Calculations on the neutral point defect V_Te (site 5 of 5) in Ge₃Sb₂SeTe₅ (space group Cm) (33-atom cell) with LDA yield a DOS near EF (about ±0.4 eV) of 0.403 states/eV per atom. With HSE06, we obtain for Sn₅PoTe₄ (space group I4/m) (carriers: electrons) a minimum eigenvalue of the electron effective mass tensor at the HSE06 level of 0.17 m_e, a largest principal electron effective mass (HSE06) of 0.19 m_e, an assured HSE06 electron DOS effective mass of 1.08 m_e, a Nv*K* (electrons, HSE06) of 14.2, an assured electron Fermi-surface complexity factor Nv*K* at the HSE06 level of 14.2 and a minimum vertical separation between the two lowest conduction bands near the CBM (HSE06) of 0.32 eV. Calculations on the lead niobium fluoride PbNbF₆ (space group C2/m) with r2SCAN yield a site-projected magnetic moment of Nb of 0.49 μ_B. Calculations on valence-band holes in silver platinum fluoride AgPtF₅ (space group C2/c) with r2SCAN + spin-orbit coupling (remark: The undoped crystal's own electrons and holes change the coefficient by 10 μV/K or more up to 10²⁰ per cm³ at 600 K and up to 10²¹ at 900 K, and the second set's often at heavier doping and lower temperature too. Those values, of which some even have their sign reversed, hang on the gap, and on giving electrons and holes the same relaxation time. r2SCAN usually makes a gap too narrow. HSE06 gives these bands a gap of 1.82 eV; The holes are so heavy that they may hop rather than move in bands, which the calculation assumes) yield an absolute Seebeck coefficient S(T = 600 K) at doping level N = 1e+18 cm⁻³ of -384 uV/K, an absolute Seebeck coefficient S(T = 600 K) at doping level N = 1e+19 cm⁻³ of -209 uV/K, an absolute Seebeck coefficient S(T = 600 K) at doping level N = 1e+20 cm⁻³ of 345 uV/K and an absolute Seebeck coefficient S(T = 600 K) at doping level N = 1e+21 cm⁻³ of 193 uV/K. With r2SCAN, we obtain for MgCuGa intermetallic (space group Imma) an interband ε2 at 0.5 eV of 61, an interband ε2 at 0.75 eV of 71, an interband ε2 at 1 eV of 60, an interband ε2 at 1.25 eV of 51, an interband ε2 at 1.5 eV of 45 and an interband ε2 at 2 eV of 24. With r2SCAN+rVV10, we obtain for the cesium lead beryllium selenide Cs₂PbBe₂Se₄ (space group C2/m) an atomic volume of 28 Å3/atom. Calculations on lithium gallate (space group Cm) with a calculation of effective masses (r2SCAN on HSE06's structure, without spin-orbit coupling) yield a m*_DOS,e of 0.50 m_e, a hole density-of-states effective mass of 3.16 m_e, an average hole effective mass of 2.55 m_e, a minimum energy separation to the next conduction band for states near the CBM of 0.48 eV, a minimum directional electron effective mass of 0.37 m_e and a heaviest principal electron mass of 1.10 m_e. With r2SCAN, we obtain for the (001) facet of ScNi₂Pd₄ intermetallic (space group P2₁/m) a surface energy per unit area of 1.5 J/m2. With r2SCAN with HSE06 band edges, we obtain for the point defect Li_Mg in LiNbO3-type magnesium titanate (space group R3c) an unpaired-spin count for q = +3 of 0.00, an unpaired-spin count for q = +2 of 1, an unpaired-spin count for q = +1 of 0.00, an unpaired-spin count for q = 0 of 1 and an unpaired-spin count for q = -1 of 0.00. Calculations on orthorhombic ruthenium diboride (+1.5% shear strain between [001] and [100]) with r2SCAN yield a lowest Γ-point phonon frequency excluding acoustic modes (imaginary reported as negative) of 139.7 cm-1. Calculations on Y₂PdGa₂ intermetallic (space group P4/mbm) with r2SCAN yield an Y-4d N(EF) per eV per Y atom of 0.86, a Pd-4d N(EF) per eV per Pd atom of 0.15, a Ga-4s N(EF) per eV per Ga atom of 0.015 and a Ga-4p N(EF) per eV per Ga atom of 0.35. Calculations on the barium hafnium oxide Ba₅Hf₄O₁₃ (space group I4/mmm) (-1% uniaxial strain along [001]) with r2SCAN yield a mean transverse strain ε_trans of 0.210 %.